orthorhombic germanium(IV) sulfide in #43
functional: RPBE
remark: it relaxed far from the starting structure
volume of the conventional unit cell (72 atoms): 2292 Å³

La2AsBi in R-3m
functional: DFT-PBEsol
unit-cell volume (hexagonal axes, 12 atoms): 380.0 Å³